Computed values

Crystal  Space group  Case  Method  net spin moment [μB/atom]
OsClF₃  P1̄  -  r²SCAN+rVV10  0.00
HfTaTi2O8  C2/m  +4.5% biaxial strain in the (001) plane, other dimensions held  GGA-PBEsol  0.08
Cu₆CaGe₂  P4/mmm  -  r²SCAN  0.00
Ga₂Pt₃As  Pnma  -  r²SCAN  0.00
In₃Co₂Ni  P4/mmm  -  GGA-PBEsol  0.20
PaGaLiBr₆  P3̄1c  -  r²SCAN+rVV10  0.11
C₁₂H₈Cl₂CoN₄S₂  P1̄  -  r²SCAN+rVV10  0.03
AlZnAsS  R3m  -  HSE06+D3  0.00
Ag₃Pt₃Ir₃Ni  R3̄m  -  r²SCAN  0.00
IrCoLa₆  R3̄  -  r²SCAN  0.01
RhLi₂F₆  P4₂/mnm  -  r²SCAN  0.11
Co₂Zr₆C₅N  Pmmm  -  GGA-PBEsol  0.00
NpBaK₂F₈  I4̄m2  -  r²SCAN  0.25
PuInCl₄  C2/c  -  r²SCAN+U  0.83
Ni₇V  Fm3̄m  -  PBEsol+SOC  0.17
AlCu₂Co₂  I4/mmm  -  HSE06  0.72